HSE gives Ga8Ti7WO28 (P1) a computed band gap of 1.53 eV.

r²SCAN predicts that Sr₂CuZn₅ (Cmcm, No. 63) has a ρ × λ (worst axis) of 26.0 ×10⁻¹⁶ Ω m².

r²SCAN+U gives SrTi₄O₈ (C2/m, No. 12) a cell volume per atom of 14.3 Å^3/atom.

GGA-PBEsol predicts that Sc₂SbSe (R3m, No. 160) (keeping the Sc₂SbTe lattice) has a DOS within ~0.2 eV of EF of 0.725 states/eV per atom, an avg. Fermi velocity vF of 2.632 10⁵ m/s, a direction-averaged Drude plasma frequency of 2.679 eV, an in-plane Drude plasma frequency of 3.025 eV, a Drude plasma frequency for light polarized along c of 1.797 eV and a direction-averaged ρλ of 19.77 10⁻¹⁶ Ω m².